First-principles data

Q: What does r2SCAN+rVV10 give for ThIn₃Cl₇ (#8)?
A: The unit cell volume is 684.9 Å³, the number of formula units Z is 2 and the volume per atom is 31.13 Å³.

Q: What does r2SCAN+U+rVV10 give for VBaHO₂ (#63)?
A: The unit cell volume (Z = 4) is 269.2 Å³ and the volume per atom is 13.46 Å³.

Task: estimate the r2SCAN+D3(BJ) result for ZrSr₂Ba₄O₈ (#139).
Answer: unit cell volume 588.3 Å³ and number of formula units Z 2

Q: What does r2SCAN meta-GGA give for Li2Mg5Ga4Te12 (I-4)?
A: The unit cell volume is 1475 Å³ and the number of formula units Z is 2.

Task: estimate the PET-MAD-S 1.6 (machine-learned potential) result for Tl₂PdF₆ (#225).
Answer: unit cell volume (36 atoms) 628.3 Å³ and volume per atom 17.45 Å³

Q: What does GGA-PBEsol give for AgScSe₂ (#164)?
A: The unit cell volume is 83.24 Å³ and the number of atoms in the cell is 4.

Task: estimate the SevenNet-0 (machine-learned potential) result for CoIr₃Ru (#12).
Answer: unit cell volume (20 atoms) 274.3 Å³

Q: What does GGA-PBEsol give for MgCdSTe (#25)?
A: The unit cell volume is 113.1 Å³ and the number of atoms in the cell is 4.

Task: estimate the GGA-PBE result for NiCo₂Ru₆Nb₃ (#25).
Answer: unit cell volume (Z = 1) 166.8 Å³

Q: What does r2SCAN+rVV10 give for SnFe₃Se₂ (#194)?
A: The unit cell volume (Z = 2) is 228.7 Å³.

Task: estimate the GGA-PBE result for Pb4SSe2Te (Pm).
Answer: unit cell volume (8 atoms) 300.5 Å³

Task: estimate the SevenNet-0 (machine-learned potential) result for Ag2HgSiTe4 (I-42m).
Answer: unit cell volume (16 atoms) 520.1 Å³ and volume per atom 32.51 Å³

Q: What does rVV10 give for C₇H₄Br₂S (#11)?
A: The unit cell volume (Z = 2) is 386.3 Å³.

Task: estimate the SevenNet-l3i5 (machine-learned potential) result for Al₃Cu (#139).
Answer: unit cell volume (8 atoms) 120.8 Å³

Task: estimate the r2SCAN+U result for monoclinic gadolinium molybdate.
Answer: unit cell volume (68 atoms) 937.0 Å³

Q: What does PW91 give for Na3LiI4 (P-43m)?
A: The unit cell volume is 343.4 Å³, the number of formula units Z is 1 and the volume per atom is 42.93 Å³.